Simulation summary

NaLiBF5 (C2/c) by r2SCAN (remark: doubtful: the cell and its end members may not have kept one structure) => energy of mixing from Li2BF5 and Na2BF5 in the I41/amd structure -0.830 meV/atom